Re (0001)/1L-SnSe was studied in r2SCAN+rVV10 (remark: the sheet didn't stay whole), where its unrelaxed work of separation equals 3.042 J/m², its spacing equals 2.466 Å, its work function of the contact equals 5.021 eV and its change of vacuum level on adding the sheet equals -0.580 eV.

Ga₃ZnCdAs₃S₂ (Pmn2₁) was studied in r²SCAN, where its density equals 4.97 g/cm³, its energy above competing phases equals 17 meV/atom and its cohesive energy equals 3.17 eV/atom.

Sb4Te2Se (R-3m) was studied in r2SCAN+rVV10, where its absorption of a small sphere in water (400 to 700 nm) equals 7.1 μm²/μm³ and its absorption of a small sphere in water (700 to 1350 nm) equals 1.7 μm²/μm³.

Within r2SCAN+rVV10, V₂O₅ (001) (P2₁/m) deposited on SrSiO₃ (101̄) (C2/c) is found to have a work of separation of 0.37 J/m², a shortest distance across of 2.63 Å and an interface dipole of 0.51 eV.

Within r2SCAN+rVV10 shifted to the HSE06 gap, C₁₄H₁₃NO₆Zn (P1̄) is found to have a refractive index at 589 nm (at 35° from a) of 1.57, a refractive index at 589 nm (at 15° from b) of 1.91 and a refractive index at 589 nm (at 43° from c) of 2.05.

Within r²SCAN, In₁₆O₂₃ (indium oxide) (P1) (non-spin-polarized) is found to have a volume of 13.4 Å³ per atom.

SrInSnH (strontium indium tin hydride) (P3m1) was studied in HSE06, where its calculated band gap equals 0.78 eV.

YMg4S5 (I4/mmm) was studied in r²SCAN, where its daylight through a 10 nm film equals 91 %, its width of hyperbolic range equals 0.25 eV and its mean interband ε2 from 800 to 2500 nm equals 1.9.

Within HSE06 + SOC, electrons in AgCNH2S2 (I-42d) is found to have a highest power factor over relaxation time (300 K) of 6.7 ×10¹⁰ W/(m K² s), a highest power factor over relaxation time (600 K) of 16 ×10¹⁰ W/(m K² s) and a highest power factor over relaxation time (900 K) of 22 ×10¹⁰ W/(m K² s).

Ca3Ir4Ge13 (Pm-3n) was studied in r²SCAN (remark: has imaginary modes; without LO-TO splitting), where its highest zone-center phonon frequency equals 269 cm⁻¹.

Within r2SCAN+rVV10, InSb (110) (F4̄3m) deposited on CdSe (101̄0) (P6₃mc) is found to have a work of separation of 0.345 J/m², a shortest distance across of 2.67 Å and an interface dipole of -0.363 eV.

Within r²SCAN, Y8Cu2S (C2/m) (remark: metallic, and in good metals electrons carry most of the heat) is found to have a bulk over shear modulus of 2.02, a longitudinal sound speed of 4.21 km/s, a transverse sound speed of 2.30 km/s, a mean sound speed of 2.56 km/s, a Debye temperature of 253 K and a minimum lattice thermal conductivity of 0.54 W/(m K).

Within HSE06, InAlAs₂ (indium aluminum arsenide) (R3m) is found to have a net magnetic moment of 0.00 μB per atom.

Within r²SCAN, ZnInAlO₄ (zinc indium aluminum oxide) (Cmcm) is found to have a strongest Raman line of 549 cm-1, a strongest Raman line percent of area of 25, a strongest Raman line efficiency of 6.2 ×10⁻⁹ per cm per sr, a total Raman efficiency of 25 ×10⁻⁹ per cm per sr and a mean electronic permittivity of 3.68.

Within BSE on r2SCAN, K2NiF4-type distrontium titanate is found to have a linear dichroism of the O K edge of 1.34 Mb and a depth of the O K edge's first peak under the conduction band by the Bethe-Salpeter equation of 0.3 eV.

ZrAu intermetallic (P4/nmm) was studied in r²SCAN, where its nearest neighbours (Zr–Au) equals 2.87 Å.

Within r2SCAN+rVV10, BeIn₂Se₄ (beryllium indium selenide) (I4̄2m) (at a temperature of 300 K) is found to have a lattice thermal conductivity of 6.9 W/(m K), an isotopically pure lattice thermal conductivity of 7.0 W/(m K), a lattice thermal conductivity in 100 nm grains of 3.4 W/(m K), a lattice thermal diffusivity of 4.6 mm²/s, an isochoric heat capacity of 1.48 MJ/(m³ K) and a heat capacity weighted anharmonic linewidth percent of frequency of 1.1.

Within r2SCAN+rVV10, KF (100) (Fm3̄m) deposited on Bi₂TeO₆ (010) (Cmce) is found to have a work of separation of 0.770 J/m², a shortest distance across of 2.29 Å and an interface dipole of -2.88 eV.

Within r²SCAN, RhAuAl₂ intermetallic (P4/mmm) is found to have a colour CIELAB (L*) of 76, a colour CIELAB (a*) of -1, a colour CIELAB (b*) of 1 and a colour CIELAB (C*) of 2.

Within r2SCAN with HSE06 band edges, F_O in Ba₂TmNbO₆ (barium thulium niobium oxide) (Fm3̄m) (remark: further charges may be stable) is found to have a unpaired electrons (charge +1) of 0.00 and a unpaired electrons (charge 0) of 1.

Ba₂ZrPbO₆ (barium zirconium lead oxide) (C2/m) was studied in WC (remark: doubtful: it includes the strain energy of another functional's geometry), where its formation energy equals -2.66 eV per atom.

Within r2SCAN+U, LaV₃O₆ (lanthanum vanadium oxide) (Cmcm) is found to have a volume of 12.9 Å³ per atom.

Nb₂VSe₆ (niobium vanadium selenide) (P1̄) was studied in r2SCAN+rVV10, where its mean Bader charge (Nb) equals 1.70 e, its mean Bader charge (V) equals 1.29 e and its mean Bader charge (Se) equals -0.78 e.

Within r²SCAN, La₃Ru₂Ga₃ intermetallic (C2/m) is found to have an electrons per atom (filled shells, Ga 4s) of 1.2, a band centre from the Fermi level (filled shells, Ga 4s) of -6.08 eV, an electrons per atom (filled shells, Ga 4p) of 2.0 and a band centre from the Fermi level (filled shells, Ga 4p) of -1.82 eV.